Compound	Symmetry	Theory	Result
Pt2Sc7Te2	Imm2, no. 44	DFT (r2SCAN)	net magnetization 0.034 T; spin polarisation at the Fermi level 7 %
Cl6Li3V	C2, no. 5	r2SCAN+U	net magnetization 0.12 T
Fe4Ni5Pd2	C2/m, no. 12	DFT (r2SCAN)	net magnetization 1.42 T; spin polarisation at the Fermi level -63 %
VS2	P63/mmc	r2SCAN+rVV10	net magnetization 0.21 T; spin polarisation at the Fermi level -29 %